First-principles data

[PBEsol+D3(BJ)] Cu2GaBSe4 (I-4, #82): formation enthalpy = -0.24 eV/atom
[LDA] Sc4P3S (Cmmm, #65) (remark: doubtful: it includes the strain energy of another functional's geometry): formation enthalpy = -1.75 eV/atom
[PBEsol] Pb2Hg2SSe3 (R3m, #160): formation enthalpy = -0.23 eV/atom
[r2SCAN+rVV10] CuInTeS (I2_12_12_1, #24): formation enthalpy = -0.44 eV/atom
[PBEsol] CuCNO (P63mc): formation enthalpy = -0.12 eV/atom
[r²SCAN] HP-clinoenstatite MgSiO3: formation enthalpy = -3.06 eV/atom [measured: MgSiO3 (I): formation enthalpy -1548.9 kJ/mol, or -3.2107 eV/atom (298.15 K, HF solution calorimetry)]
[vdW-DF2] VMo2S5Se (P3m1): formation enthalpy = -0.88 eV/atom
[r²SCAN] HoGeSi (Cmcm): formation enthalpy = -0.60 eV/atom
[HSE06] BAl2P2As (P3m1, #156) (remark: doubtful: it includes the strain energy of another functional's geometry): formation enthalpy = -0.29 eV/atom
[LAK] GeSi4C4Sn (Cm, #8) (remark: doubtful: it includes the strain energy of another functional's geometry): formation enthalpy = 0.29 eV/atom
[HSE06] Fe2AlSi (P4/mmm, #123) (remark: doubtful: it includes the strain energy of another functional's geometry): formation enthalpy = 0.04 eV/atom
[r2SCAN+D4] Rb4KH5 (R-3m, #166): formation enthalpy = -0.30 eV/atom
[rMS-RPBEl] Cu2ZnSiSTe3 (Cm, #8): formation enthalpy = -0.19 eV/atom
[r2SCANh] TlAgMg24Cd6O32 (Cm, #8): formation enthalpy = -2.39 eV/atom
[r²SCAN] RbAlF4 (Pmmn, #59): formation enthalpy = -3.65 eV/atom
[r2SCAN+D3(BJ)] HfTe2I2 (P-1, #2): formation enthalpy = -0.91 eV/atom
[r²SCAN] Pd5S2 (C2/c, #15): formation enthalpy = -0.24 eV/atom
[r²SCAN] TiV3N4 (Pm-3m, #221), NM calculation: formation enthalpy = -1.35 eV/atom
[rVV10] ZnCN2 (R-3m, #166) (remark: doubtful: it includes the strain energy of another functional's geometry): formation enthalpy = -0.09 eV/atom
[r2SCAN+rVV10] CdS (Pm-3n, #223): formation enthalpy = -0.65 eV/atom [measured: CdS (hexagonal, P63mc): formation enthalpy -0.839 eV/atom]
[r2SCAN+rVV10] CaPdBi (Pnma): formation enthalpy = -0.82 eV/atom
[r²SCAN] ScOF (P4_12_12, #92): formation enthalpy = -3.98 eV/atom
[r2SCAN+rVV10] RbK2BiBr6 (R3, #146): formation enthalpy = -1.52 eV/atom
[TM] TaHg5 (P4/mmm, #123): formation enthalpy = 0.19 eV/atom